Computed values

Cu₄Sr₃Si₂ (space group C2/m); DFT (r2SCAN) (remark: metallic, and in good metals electrons carry most of the heat); bulk-to-shear modulus ratio: 1.99; v_l: 4.28 km/s; S-wave velocity V_S: 2.35 km/s; average sound velocity: 2.62 km/s; θ_D: 282 K; minimum lattice thermal conductivity κ_min: 0.66 W/m·K
PdS₂Cl₆ (space group P1̄), under an applied pressure of 2 GPa; HSE06+D3; lowest ω_opt(Γ) (< 0 if imaginary): 58.83 cm⁻¹
Li₃H₃As₂ (space group Pm); N12; lowest ω_opt(Γ) (< 0 if imaginary): -146.7 cm⁻¹; ε_∞ (isotropic average): 4.945; direction-averaged n(0): 2.224
BaAl2GeO6 (space group C2/c); DFT (r2SCAN); bulk modulus B: 51 GPa